Computed values

When FeSi-type RuSi [P213] is calculated with r2SCAN, the vibrational entropy (100 K) is 9.4 J/(mol K), the vibrational entropy (200 K) is 28.8 J/(mol K), the vibrational entropy (298 K) is 44.6 J/(mol K), the vibrational entropy (600 K) is 76.8 J/(mol K) and the vibrational entropy (1000 K) is 101.6 J/(mol K).